Computed values

Co3Si6H in P-3m1 by r2SCAN meta-GGA → first-step copper uptake by weight of starting material 220.2 %